Calculated properties

- Nb<sub>2</sub>Ru<sub>3</sub>Sn (Cmmm, orthorhombic): r2SCAN net moment 0.00 μB per atom
- Sr<sub>4</sub>IrRuO<sub>8</sub> (Cmmm, orthorhombic): HSE06 (remark: doubtful) theoretical band gap 0.36 eV
- Rb<sub>2</sub>Co<sub>2</sub>NiS<sub>4</sub> (Fmmm, orthorhombic): r²SCAN+rVV10 volume 21.5 Å³ per atom
- Co4RhAl5 (P4/mmm): r²SCAN with spin–orbit coupling orbital moments (spins along a, Rh) 0.005 μB
- Sn<sub>2</sub>SSe<sub>3</sub> (Cm, monoclinic): r²SCAN+rVV10 mean electron mass 0.55 electron masses
- CaFe2CmO6 (P-1): r²SCAN+U sizes of spin moments (with spin-orbit coupling, Cm) 6.18 μB
- Y2VO5 (Pnma): r2SCAN density 4.85 g/cm³, energy above competing phases -5 meV/atom, cohesive energy 6.87 eV/atom
- Zr<sub>2</sub>NiRuBi<sub>2</sub> (I-42d, tetragonal), p-type transport: HSE06 with spin–orbit coupling Seebeck coefficient at 900 K (doping 1e+18 per cm³) 92 μV/K, Seebeck coefficient at 900 K (doping 1e+19 per cm³) 440 μV/K, Seebeck coefficient at 900 K (doping 1e+20 per cm³) 308 μV/K, Seebeck coefficient at 900 K (doping 1e+21 per cm³) 158 μV/K
- Ti<sub>2</sub>RhIrAs<sub>2</sub> (Pm, monoclinic), S substitutional on As, site 1b, x/a = 0.12, y/b = 0.5, z/c = 0.88: r²SCAN with HSE06 band edges (remark: further charges may be stable) zero phonon line (hole capture at charge 0) 1.44 eV, relaxation energy (hole capture at charge 0) 0.04 eV, emission peak if radiative (hole capture at charge 0) 1.41 eV, emission width at 300 K (hole capture at charge 0) 0.10 eV
- cubic MgSc<sub>2</sub>S<sub>4</sub>(100)/tetragonal TeO<sub>2</sub>(100) interface: r²SCAN+rVV10 work of separation 1.18 J/m², shortest distance across 1.96 Å, interface dipole 1.58 eV
- CaRuNi<sub>3</sub>O<sub>8</sub> (R-3m, rhombohedral): r2SCAN density 4.676 g/cm³, mean distance to the nearest neighbour 1.951 Å, lattice constant a 5.764 Å, lattice constant c 16.48 Å, mean distance from the Ca site to its 6 nearest neighbours 2.382 Å
- Pd<sub>2</sub>OF<sub>3</sub> (Pm, monoclinic): r2SCAN bulk over shear modulus 3.39, longitudinal sound speed 4.57 km/s, transverse sound speed 2.10 km/s, mean sound speed 2.37 km/s, Debye temperature 301 K, minimum lattice thermal conductivity 0.89 W/(m K)
- BiTeF (R3m, rhombohedral): r²SCAN+rVV10 net moment 0.00 μB per atom
- Hf<sub>2</sub>NbC<sub>3</sub> (P-3m1, trigonal): r2SCAN rms displacement at 298 K (Hf, c) 0.049 Å, rms displacement at 298 K (Hf, perpendicular to c) 0.047 Å, rms displacement at 298 K (Nb, c) 0.049 Å, rms displacement at 298 K (Nb, perpendicular to c) 0.057 Å, rms displacement at 298 K (C, c) 0.058 Å, rms displacement at 298 K (C, perpendicular to c) 0.058 Å
- SrSc2TiO6 (P-3m1): rSCAN theoretical smallest direct gap 2.226 eV
- monolayer TiS3 on Ca2N: r²SCAN+rVV10 (remark: the sheet didn't stay whole) unrelaxed work of separation 3.029 J/m², spacing 2.372 Å, work function of the contact 3.604 eV, change of vacuum level on adding the sheet 1.422 eV
- Zn<sub>2</sub>PdCl<sub>8</sub> (C2/m, monoclinic): r²SCAN+rVV10 mean electron mass 19.00 electron masses
- BiS2 (C2/m), S 2p core level, reference: 2H-TaS2, in space group 194: r2SCAN binding energy from the valence band top 161.12 eV, binding energy shift 0.31 eV, initial state part of the shift 0.22 eV, screening part of the shift 0.09 eV
- Zr<sub>3</sub>Bi (P2<sub>1</sub>/m, monoclinic): r2SCAN interband ε2 (3 eV) 15, interband ε2 (5 eV) 11
- Ti<sub>4</sub>W (P2<sub>1</sub>/m, monoclinic): r2SCAN states at the Fermi level per eV per atom of its element (Ti 3d) 1.14, states at the Fermi level per eV per atom of its element (W 5d) 0.61
- TlScVCl<sub>6</sub> (P-31c, trigonal): r²SCAN+U+rVV10 energy above hull 23 meV/atom, density 3.39 g/cm³, formation energy with spin-orbit coupling -1.850 eV/atom
- EuCd2Sb2 (P-3m1): r²SCAN+rVV10 states at the Fermi level per eV per atom of its element (Eu 5d) 0.037, states at the Fermi level per eV per atom of its element (Eu 4f) 0.12, states at the Fermi level per eV per atom of its element (Cd 4d) 0.001, states at the Fermi level per eV per atom of its element (Sb 5s) 0.006, states at the Fermi level per eV per atom of its element (Sb 5p) 0.038
- Cs<sub>2</sub>PdF<sub>6</sub> (P-3m1, trigonal): PBEsol lowest optical phonon at the zone centre (negative if imaginary) 51.52 cm⁻¹, mean electronic relative permittivity 2.646, long-wavelength refractive index (mean over directions) 1.627, birefringence (extraordinary less ordinary index) -0.041
- Cu<sub>2</sub>In (Fd-3m, cubic): PBEsol (remark: without LO-TO splitting) top optical phonon 301 cm⁻¹